Computed values

compound & space group & system & theory & remark & result & experiment \\
\hline
Sr$_{2}$ScAlO$_{5}$ & Ima2 & - & r²SCAN & signs depend on the cell's orientation & second-harmonic coefficient (d33) 0.60 pm/V; second-harmonic coefficient (d32) -0.40 pm/V; second-harmonic coefficient (d31) -0.37 pm/V & - \\
ordered Mg$_{0.125}$Cd$_{0.875}$O & P3m1 & chlorine dopant on an oxygen site (ClO), 1b position, fractional coordinates 1/3, 2/3, 0.89 & r2SCAN with HSE06 band edges & further charges may be stable; Its formation energy is below zero at every Fermi level, so either the crystal takes up this defect in bulk, or a competing phase that would limit it isn't listed & transition level above valence band (+1/0) 1.44 eV; transition level below conduction band (+1/0) 0.02 eV & - \\
Sb$_{2}$TeS$_{2}$ & R$\bar{3}$m & n-type conduction & r2SCAN+SOC & The undoped crystal's own electrons and holes change the coefficient by 10 μV/K or more up to 10¹⁹ per cm³ at 900 K, and the second set's often at heavier doping and lower temperature too. Those values hang on the gap, and on giving electrons and holes the same relaxation time. r2SCAN usually makes a gap too narrow. HSE06 gives these bands a gap of 1.08 eV & Seebeck coefficient at 300 K (doping 1e+18 per cm³) -473 μV/K; Seebeck coefficient at 300 K (doping 1e+19 per cm³) -280 μV/K; Seebeck coefficient at 300 K (doping 1e+20 per cm³) -117 μV/K; Seebeck coefficient at 300 K (doping 1e+21 per cm³) -51 μV/K & - \\
Sc$_{6}$PtP$_{2}$Se$_{3}$ & C2/m & - & r²SCAN & - & nearest neighbours (Sc–P) 2.62 Å; nearest neighbours (Sc–Pt) 2.65 Å; nearest neighbours (Sc–Se) 2.73 Å & - \\
Zr4Nb2Ga3N3 & C2/c & - & r²SCAN & - & nearest neighbours (Nb–N) 2.19 Å; nearest neighbours (Zr–N) 2.23 Å; nearest neighbours (Ga–Ga) 2.77 Å & - \\
La2Au4ZnBi & P-3m1 & - & r²SCAN & - & field gradient Vzz (La) -0.28 ×10²¹ V/m²; field gradient's asymmetry (La) 0.00; quadrupole coupling size (La) 1.38 MHz; highest NQR line (La) 0.296 MHz; field gradient Vzz (Zn) 9.57 ×10²¹ V/m²; field gradient's asymmetry (Zn) 0.00 & - \\
Fr$_{3}$VCl$_{6}$·4H$_{2}$O & Immm & - & r2SCAN+U & - & other spins edge below the valence band top 0.80 eV; other spins edge above the conduction band bottom 1.26 eV & - \\
LaPS & Pnma & N on S's site, site 4c at 0.49 0.25 0.68, in the growth that favours it most & r2SCAN with HSE06 band edges & further charges may be stable & formation energy with Fermi level at valence band top (charge +1) 3.23 eV; formation energy with Fermi level at valence band top (charge -1) 2.66 eV & - \\
wurtzite ZnO & - & silver dopant on a zinc site next to a fluorine dopant on an oxygen site (AgZn–FO) & r²SCAN & - & transition level above valence band (+1/0) 0.10 eV & - \\
Ga$_{2}$Al$_{4}$O$_{9}$ & P$\bar{3}$c1 & - & r²SCAN & - & bulk over shear modulus 1.78; longitudinal sound speed 9.45 km/s; transverse sound speed 5.36 km/s; mean sound speed 5.96 km/s; Debye temperature 857 K; minimum lattice thermal conductivity 2.6 W/(m K) & - \\
HfRh$_{4}$In$_{2}$Si & P4/mmm & - & GGA-PBEsol & - & volume 15 Å³ per atom & - \\
Rb$_{2}$NaDyF$_{6}$ & Fm$\bar{3}$m & - & r2SCAN shifted to the HSE06 gap & 4f levels left out & refractive index at long wavelengths 1.44; electronic permittivity 2.07; refractive index at 589 nm 1.44; Abbe number 99; onset of direct absorption at 1 per μm 8.90 eV; calculated onset above band gap 0.09 eV & - \\
ScTe$_{4}$(100) surface & P4/mcc & film 12.6 angstroms in thickness & r2SCAN+SOC & - & surface ionization energy 5.3 eV & - \\
Eu2IrGa3 & P63/mmc & - & r²SCAN & - & net moment 0.0 μB per atom & - \\
bcc Co(321) surface & - & - & r²SCAN & - & work function 4.5 eV & Co (hcp, P63/mmc): work function 5 eV \\
LiCuO$_{2}$ & P2$_{1}$/c & - & r2SCAN+U+rVV10 & - & net moment 0.0 μB per atom & - \\
Ba$_{2}$Ir$_{2}$GaSn$_{3}$ & Cm & - & r²SCAN & - & interband ε2 (3 eV) 9.9; interband ε2 (5 eV) 6.7 & - \\
SrPtTeO$_{6}$ & P312 & -4.5% equibiaxial strain in (0001) & r²SCAN & - & lowest optical phonon at the zone centre (negative if imaginary) 124.1 cm⁻¹; mean electronic relative permittivity 3.892; long-wavelength refractive index (mean over directions) 1.973; birefringence (extraordinary less ordinary index) -0.303 & - \\
PdNi & Cmcm & spin-unpolarized & LAK & - & calculated band gap 0.0 eV & - \\
Na$_{3}$Tl$_{3}$VBr$_{8}$ & R$\bar{3}$m & - & r2SCAN+U+rVV10 & - & energy above hull 42 meV/atom; density 4.85 g/cm³; formation energy with spin-orbit coupling -1.269 eV/atom & - \\
PtCu$_{15}$Zn$_{4}$ & P4/mmm & - & r²SCAN & - & reflectance (450 nm) 58 %; reflectance (550 nm) 70 %; reflectance (633 nm) 79 %; reflectance (650 nm) 81 % & - \\
Cs$_{2}$GeCl$_{5}$I & I4mm & +0.75% equibiaxial strain in (110) & PET-OMAD-S (machine-learned potential) & - & volume 32 Å³ per atom & - \\
NaAg$_{2}$AsCl$_{6}$ & R3 & - & HSE & - & calculated least direct gap 4.18 eV; calculated band gap with spin-orbit coupling 4.03 eV; calculated least direct gap with spin-orbit coupling 4.10 eV & - \\
TiCr$_{2}$ & P4/nmm & - & r²SCAN & - & net moment 0.0 μB per atom & - \\